When IrBiAs (space group P21/c) is calculated with r2SCAN meta-GGA, the calculated bandgap energy is 0.19 eV.